DFT results

Crystal, Symmetry, Case, Functional, Remark, Result
InGa3As3Sb, Amm2, "neutral Ga vacancy (next to 2 As and 2 Sb), pure-element reservoirs, 32-atom supercell", GAM, doubtful: it includes the strain energy of another functional's geometry, E_form 1.77 eV
Sr2(NO3)(OH)3, P-62m, n-type carriers, r²SCAN + spin-orbit coupling, -, thermopower S with 1e+18 carriers/cm³ at 600 K -710 μV K⁻¹; thermopower S with 1e+19 carriers/cm³ at 600 K -512 μV K⁻¹; thermopower S with 1e+20 carriers/cm³ at 600 K -316 μV K⁻¹; thermopower S with 1e+21 carriers/cm³ at 600 K -135 μV K⁻¹